DFT results

Formula & Space group & Case & Functional & Result \\
\hline
La5InS8 & I-4 & - & DFT-r2SCAN & vibrational entropy at 50 K 62 J/(mol K); vibrational entropy at 100 K 181 J/(mol K); vibrational entropy at 200 K 372 J/(mol K); vibrational entropy at 298 K 500 J/(mol K); vibrational entropy at 600 K 736 J/(mol K); vibrational entropy at 1000 K 914 J/(mol K) \\
Pr2TiO5 & Pnma, No. 62 & - & DFT-r2SCAN & constant-volume heat capacity (Cv, 50 K) 25.6 J/(mol K); constant-volume heat capacity (Cv, 100 K) 68.0 J/(mol K); constant-volume heat capacity (Cv, 200 K) 128.0 J/(mol K); constant-volume heat capacity (Cv, 298 K) 157.6 J/(mol K); constant-volume heat capacity (Cv, 600 K) 186.4 J/(mol K); constant-volume heat capacity (Cv, 1000 K) 194.4 J/(mol K) \\
La3Co3Ga & Cmcm, No. 63 & - & DFT-r2SCAN & energy above hull (E_hull) 87 meV/atom; cohesive energy Ec 4.27 eV/atom; density of states at the Fermi level 0.61 per eV per atom; bare Sommerfeld coefficient 10.15 mJ/(mol K²); theoretical density 7.19 g/cm³ \\
MgHfNbC & P2/m, No. 10 & periodic 1/1 multilayer & PBEsol+DMFT & electronic specific-heat coefficient γ 6.932 mJ/(mol K²) \\
BaCa2Ga2Al2 & R-3m, No. 166 & - & DFT-r2SCAN & energy above hull (E_hull) 66 meV/atom; cohesive energy Ec 3.11 eV/atom; density of states at the Fermi level 0.47 per eV per atom; bare Sommerfeld coefficient 7.77 mJ/(mol K²); theoretical density 3.58 g/cm³ \\
NaCaMnBr6 & P312, No. 149 & - & r²SCAN+U+rVV10 & energy above hull (E_hull) 80 meV/atom; density of states at the Fermi level 0.74 per eV per atom; bare Sommerfeld coefficient 15.75 mJ/(mol K²); theoretical density 3.74 g/cm³ \\
Zr2AlN MAX phase & - & element: Al & r²SCAN, harmonic, at constant volume & r²SCAN-calculated harmonic lattice heat capacity Cv at 298 K 84.8 J/(mol K) \\
CuSi & Immm, No. 71 & - & DFT-r2SCAN & energy above hull (E_hull) 127 meV/atom; cohesive energy Ec 4.20 eV/atom; density of states at the Fermi level 0.24 per eV per atom; bare Sommerfeld coefficient 1.12 mJ/(mol K²); theoretical density 5.51 g/cm³ \\
Mg4TaPd15 & P4/mmm & - & DFT-r2SCAN & energy above hull (E_hull) 16 meV/atom; cohesive energy Ec 4.30 eV/atom; density of states at the Fermi level 0.73 per eV per atom; bare Sommerfeld coefficient 34.6 mJ/(mol K²); theoretical density 10.24 g/cm³; SOC-corrected formation energy -0.487 eV/atom \\
Mn13FeSi2O22 & P-3m1, No. 164 & - & r²SCAN+U & energy above hull (E_hull) 59 meV/atom; density of states at the Fermi level 0.19 per eV per atom; bare Sommerfeld coefficient 16.7 mJ/(mol K²); theoretical density 4.59 g/cm³ \\
BaAg2VS4 & I222 & - & DFT-r2SCAN & vibrational entropy at 50 K 60.0 J/(mol K); vibrational entropy at 100 K 134.4 J/(mol K); vibrational entropy at 200 K 240.8 J/(mol K); vibrational entropy at 298 K 312.0 J/(mol K); vibrational entropy at 600 K 445.6 J/(mol K); vibrational entropy at 1000 K 546.4 J/(mol K) \\
Ca3SbCl3 & Pm-3m, No. 221 & - & r²SCAN, harmonic & upper edge divided by lower edge of the lowest-frequency gap in the r2SCAN phonon spectrum (set to 1 without a gap) 1.23; phonon zero-point energy computed with the r2SCAN functional 23.6 meV/atom; harmonic vibrational entropy at 298 K from r2SCAN 285.6 J/(mol K) \\
ZrNb3Si2 & Fmm2, No. 42 & - & PBEsol+DMFT & electronic specific-heat coefficient γ 10.620 mJ/(mol K²) \\
Mo3NiRh4 & I4/mmm, No. 139 & - & DFT-r2SCAN & energy above hull (E_hull) 45 meV/atom; cohesive energy Ec 5.57 eV/atom; density of states at the Fermi level 0.71 per eV per atom; bare Sommerfeld coefficient 13.44 mJ/(mol K²); theoretical density 11.32 g/cm³ \\
Ba3Ca & Immm & - & DFT-r2SCAN & energy above hull (E_hull) 1 meV/atom; cohesive energy Ec 2.05 eV/atom; density of states at the Fermi level 0.55 per eV per atom; bare Sommerfeld coefficient 5.20 mJ/(mol K²); theoretical density 3.12 g/cm³ \\
Ag5Zn2 & C2/c, No. 15 & - & DFT-r2SCAN & energy above hull (E_hull) 18 meV/atom; cohesive energy Ec 2.48 eV/atom; density of states at the Fermi level 0.24 per eV per atom; bare Sommerfeld coefficient 3.99 mJ/(mol K²); theoretical density 9.73 g/cm³ \\